Calculated properties

Experiment gives unstrained BP (F-43m) a thermal conductivity of 490 W/(m K) and a thermal conductivity of 540 W/(m K). Experiment gives unstrained BP (zincblende, F-43m) a thermal conductivity of 460 W/(m K). Within PET-OMAD-S+D3(BJ) (machine-learned potential), wurtzite BP (+1.6% [0001] uniaxial strain) is found to have a mean lattice thermal conductivity at 300 K of 442.9 W/(m K), a lattice thermal conductivity across the c axis at 300 K of 479.1 W/(m K), a lattice thermal conductivity along the c axis at 300 K of 370.6 W/(m K) and a mean lattice thermal conductivity at 300 K with a single isotope of each element of 485.9 W/(m K).